Simulation summary

compound	symmetry	method	result
Sr3Mg7Sn4	C2/m, monoclinic	r2SCAN+rVV10	volume of the unit cell (Z = 2) 759.6 Å³
NaAgS	F-43m, cubic	GGA-PBEsol	volume of the unit cell 239.2 Å³; number of atoms in the cell 12
IrCuO4	I41md, tetragonal	MACE-MPA-0 (machine-learned potential)	volume of the unit cell (Z = 4) 255.7 Å³
Li4OBrCl	Cmcm, orthorhombic	LDA	volume of the unit cell (28 atoms) 367.3 Å³; volume per atom 13.12 Å³